Calculated properties

r2SCAN+rVV10 predicts that monoclinic BaSrCa2Cl8 (P2/m) has a cell volume of 368.0 Å³ and a number of formula units Z of 1.
MACE-MPA-0+D3(BJ) (machine-learned potential) gives tetragonal Sr2Sc2O5 (P4/mmm) a cell volume of 130.8 Å³ and a number of formula units Z of 1.
LDA gives orthorhombic W2AlRh (Pmm2) a cell volume of 58.17 Å³ and a number of atoms in the cell of 4.
LDA predicts that cubic Li3Ag (Fm-3m) has a cell volume (Z = 4) of 242.2 Å³.
r2SCAN predicts that tetragonal Al2GaN2As (I4mm) has a cell volume (Z = 2) of 150.2 Å³.
PBEsol predicts that CsCl-type MgY has a cell volume of 53.07 Å³ and a number of formula units Z of 1.
PET-OMAD-S (machine-learned potential) predicts that B2SbN (P-4m2) has a cell volume (4 atoms) of 46.64 Å³ and a volume per atom of 11.66 Å³.
r2SCAN+rVV10 gives Ru2AgP3 (Pnma) a cell volume (Z = 4) of 352.8 Å³ and a volume per atom of 14.70 Å³.
MACE-MPA-0 (machine-learned potential) gives Fe6CoNi (P4/mmm) a cell volume of 94.12 Å³, a number of atoms in the cell of 8 and a volume per atom of 11.77 Å³.
r2SCAN+U+rVV10 gives monoclinic tungsten(IV) chloride (WCl4) (C2) a cell volume (Z = 4) of 471.6 Å³ and a volume per atom of 23.58 Å³.
PET-OMat-S (machine-learned potential) gives cubic boron monoarsenide a cell volume (Z = 4) of 111.8 Å³ and a volume per atom of 13.98 Å³.
PBE gives orthorhombic ordered PbZr0.5Hf0.25Ti0.25O3 (Amm2) a cell volume (40 atoms) of 576.9 Å³.